BaMn<sub>2</sub>Bi<sub>2</sub> (I4/mmm)
functional: r2SCAN+rVV10
net magnetic moment: 0.00 μB/formula unit